Compound & Symmetry & Functional & Result \\
\hline
LiAgSnSbAs & Pmm2 & PET-OMat-S (machine-learned potential) & cell volume (Z = 1) 130.3 Å³ \\
Hg3S2Te & P3m1 & r2SCAN & cell volume V 175.6 Å³; number of atoms in the cell 6 \\
HfTi4C2N3 & I4mm & r²SCAN+D3(BJ)-ATM & unit-cell volume 203.8 Å³; number of formula units Z 2 \\
NaMg2AlS4 & I-42m & vdW-DF3-opt2 & unit cell volume 362.4 Å³; number of formula units Z 2; volume per atom 22.65 Å³ \\
ordered Hg0.5Zn0.5Se & P-3m1 & PBEsol+D3(BJ) & volume of the unit cell 188.0 Å³; number of atoms in the cell 8 \\
PbTmCuSe3 & Pnma & r2SCAN & conventional cell volume (Z = 4) 571.0 Å³ \\
B20 FeGe & P213 & HSE06+D3 & conventional cell volume 105.2 Å³; number of atoms in the cell 8; volume per atom 13.15 Å³ \\
CdNiPCl & I-4m2 & RPBE & cell volume (16 atoms) 324.5 Å³ \\
LiNi3O2F6 & P21/c & PBE+U & volume of the conventional unit cell (Z = 2) 256.3 Å³ \\
Ag2BiGaS4 & I-4 & HSE06 & cell volume V 400.3 Å³; number of formula units Z 2; volume per atom 25.02 Å³ \\
Ti3Pt3GeSi2 & Imm2 & HSE06 & cell volume 304.3 Å³; number of formula units Z 2 \\
Ta2Ni3Al & P63/mmc & MACE-MPA-0 (machine-learned potential) & unit-cell volume 161.7 Å³; number of atoms in the cell 12 \\